Calculated properties

r2SCAN (on a learned potential's structures, which DFT didn't relax again where its forces were small, with any size correction from that potential's own relaxations) gives MgB2O4 in C2/c a migration barrier for O by vacancies along the easiest path of 1.21 eV.